cubic ZnBe3Te4 [P-43m]
functional: HSE06 hybrid DFT
volume of the unit cell: 191.3 Å³
number of formula units Z: 1

rhombohedral BiCsF4 [R-3m]
functional: LAK
volume of the unit cell (hexagonal axes): 358.1 Å³
number of formula units Z: 3
volume per atom: 19.90 Å³

cubic platinum [Fm-3m]
functional: AM05
volume of the unit cell: 59.73 Å³
number of atoms in the cell: 4

orthorhombic Th4SeS3 [Cmmm]
functional: r2SCAN meta-GGA
volume of the unit cell: 386.2 Å³
number of formula units Z: 2